Simulation summary

At the PBEsol level, CoMg3O4 (space group Pm) shows a unit cell volume (8 atoms) of 93.70 Å³.
At the r2SCAN+rVV10 level, Ba4AsSe3 (space group I4/mmm) shows a unit cell volume (Z = 2) of 581.3 Å³.
According to PET-OMat-S (machine-learned potential), Cd2Zn2S3Te (space group Pmm2) has a volume of the conventional unit cell (8 atoms) of 202.3 Å³.
According to PET-OMat-S (machine-learned potential), La4PdIrSn8 (space group Cm) has a conventional cell volume (Z = 2) of 765.2 Å³ and a volume per atom of 27.33 Å³.
According to r2SCAN+D3(BJ), BiSb3Se8 (space group P1) has a cell volume V of 342.3 Å³ and a number of formula units Z of 1.
At the PBEsol level, clinoenstatite (MgSiO3) (space group P2_1/c) shows a conventional cell volume of 417.8 Å³ and a number of atoms in the cell of 40.
According to SevenNet-l3i5 (machine-learned potential), Nb4TiN5 (space group I4/mmm) has a unit-cell volume (20 atoms) of 217.3 Å³.
According to r2SCAN, Ti2GaC MAX phase (space group P6_3/mmc) has a unit cell volume of 108.9 Å³, a number of atoms in the cell of 8 and a volume per atom of 13.61 Å³.